- RbSc5Te8 [C2/m]: r2SCAN + SOC (remark: The undoped crystal's own electrons and holes change the coefficient by 10 μV/K or more up to 10¹⁹ per cm³ at 600 K and up to 10¹⁹ at 900 K, and the second set's often at heavier doping and lower temperature too. Those values hang on the gap, and on giving electrons and holes the same relaxation time. r2SCAN usually makes a gap too narrow. HSE06 gives these bands a gap of 0.71 eV) intrinsic carrier density at 300 K 1.5e+16 cm^-3, intrinsic carrier density at 600 K 1.8e+18 cm^-3, intrinsic carrier density at 900 K 1.3e+19 cm^-3